Calculated properties

Crystal & Symmetry & Case & Theory & Remark & Electron effective mass m* [m0] & experimental value \\
\hline
Rb$_{6}$GaBAs$_{4}$ & C2 & - & hybrid DFT (HSE06) & - & 0.34 & - \\
AlB$_{4}$N$_{5}$ & I$\bar{4}$m2 & - & TM & - & 0.50 & - \\
Cr(NH3)2F3 & C2/m & - & r2SCAN+U+rVV10 & - & 1.60 & - \\
RbNaAs$_{2}$O$_{6}$ & C2/c & - & DFT (r2SCAN) & - & 0.56 & - \\
Sn2SiSe4 & P21/c & - & r2SCAN+rVV10 & - & 0.48 & - \\
Ca$_{2}$CoAlO$_{5}$ & P1 & - & r2SCAN+U & - & 2.20 & - \\
Ba4Li3AgP4 & Imm2 & - & DFT (r2SCAN) & doubtful & 0.43 & - \\
MgHgS2 & Cm & - & DFT (r2SCAN) & - & 0.21 & - \\
K2NiF4-type dicalcium silicate & I4/mmm & 8 GPa & DFT (LDA) & - & 0.56 & - \\
Cs$_{2}$SnSe$_{2}$S & C2/m & - & r2SCAN+rVV10 & - & 0.52 & - \\
Bi$_{2}$Cu$_{2}$O$_{2}$TeS & P4mm & - & DFT (r2SCAN) & - & 0.39 & - \\
In3Al2P4Sb & Imm2 & - & r2SCAN+D3(BJ) & - & 0.15 & - \\
Zr$_{2}$Ni$_{2}$GaSb & I$\bar{4}$2d & - & DFT (r2SCAN) & doubtful & 0.66 & - \\
Lu3AlO6 & Cmc21 & - & DFT-PBEsol & - & 0.38 & - \\
CaAu$_{2}$S$_{2}$ & I4$_{1}$/amd & - & DFT (r2SCAN) & - & 0.49 & - \\
C$_{5}$H$_{8}$NO$_{3}$PS & P2$_{1}$/c & 1.5 GPa & r2SCAN+D3(BJ) & doubtful: two programs disagree under rVV10 & 6.92 & - \\
SrMg2S3 & P-3m1 & - & DFT (r2SCAN) & - & 0.50 & - \\
BiSbTe$_{2}$O$_{7}$ & C2/c & - & DFT-PBEsol & doubtful & 0.68 & - \\
Na$_{4}$TlRh$_{3}$O$_{8}$ & R$\bar{3}$m & - & DFT (r2SCAN) & - & 1.40 & - \\
Sr3Ag2Br8 & C2/m & - & r2SCAN+rVV10 & - & 0.48 & - \\
MgNbIrZn & F$\bar{4}$3m & - & DFT (r2SCAN) & - & 0.49 & - \\
HgZn$_{3}$S$_{3}$Se & R3m & - & SOGGA & - & 0.11 & - \\
potassium thiobenzoate (C$_{7}$H$_{5}$KOS) & C2/c & - & r2SCAN+rVV10 & - & 2.30 & - \\
AsInPbCl$_{6}$ & P312 & in the unit cell of ScInPbCl$_{6}$ & DFT-PBEsol & doubtful & 0.52 & - \\
TiMnPtAl & F$\bar{4}$3m & - & DFT (r2SCAN) & - & 1.10 & - \\
aluminum monosulfide (AlS) & P6$_{3}$/mmc & - & HSE06+D3(BJ) & - & 0.51 & - \\
cinnabar-type mercury selenide & P3$_{2}$21 & 2 GPa & rev-vdW-DF2 & - & 1.70 & HgSe (F-43m) at ambient pressure: electron mass = 0.03 m_e (density-of-states) \\
K3NaCo2Cl8 & P-3m1 & - & r2SCAN+U+rVV10 & - & 26.00 & - \\
CaMn2O4 & Pbcm & - & r2SCAN+U & - & 2.80 & - \\
lead zirconate (PbZrO$_{3}$) & R$\bar{3}$c & - & DFT (r2SCAN) & - & 0.44 & - \\
Hf$_{2}$SnS$_{4}$Se$_{2}$ & P3m1 & 2 GPa & rev-vdW-DF2 & - & 0.45 & - \\
yttrium niobate (YNbO$_{4}$) & P2/c & - & WC & - & 1.86 & - \\